crystal; symmetry; system; theory; work of adhesion to Al(001) by a learned potential, on a structure that it relaxed and DFT didn't [J/m²]; wetting ratio with Al(001) by a learned potential, on a structure that it relaxed and DFT didn't
Heusler InCu2Sc; Fm-3m; partner: Al(001), face: (1 0 0); a learned potential, on a structure that it relaxed and DFT didn't; 2.82; 1.201